Simulation summary

| Compound | Theory | Shortest wavelength with anomalous dispersion in a waveguide [nm] |
|---|---|---|
| trirutile zinc antimonate | MPB, on r²SCAN with the gap of HSE06 | 619 |